{"compound": "ThSiO4", "space_group": "I41/amd", "system": "temperature: 600", "method": "Boltzmann equation in PBEsol", "average lattice thermal conductivity at 600 K from the Boltzmann transport equation (PBEsol) [W/m-K]": 7.06, "lattice thermal conductivity along the least conductive direction at 600 K (BTE, PBEsol) [W/m-K]": 6.59, "PBEsol-BTE phonon thermal conductivity anisotropy factor (maximum/minimum) at T = 600 K": 1.21, "average phonon linewidth-to-frequency ratio at 600 K from the Boltzmann transport equation with PBEsol [%]": 2.3, "coherence fraction κ_C/κ_L at 600 K (PBEsol, BTE) [%]": 6}